Simulation summary

Al0.4375Ga0.5625As0.625P0.375/Ge on Ge(110); HSE06 + SOC; valence-band edge of Al0.4375Ga0.5625As0.625P0.375 above that of Ge: -0.986 eV; calculated band gap of Al0.4375Ga0.5625As0.625P0.375: 1.968 eV; calculated band gap of Ge: 0.716 eV